Simulation summary

| crystal | symmetry | theory | remark | result |
|---|---|---|---|---|
| MoZr3 | Immm | EAM (force field) | without LO-TO splitting | highest zone-center phonon frequency 230 cm⁻¹ |
| Ag2La5Sb | I4/mcm | DFT-r2SCAN | - | plasma frequency 2.08 eV; rms Fermi velocity 2.24 ×10⁵ m/s; resistivity times mean free path 27.9 ×10⁻¹⁶ Ω m²; lowest plasma frequency 2.04 eV; highest plasma frequency 2.10 eV; resistivity times mean free path along best axis 27.6 ×10⁻¹⁶ Ω m² |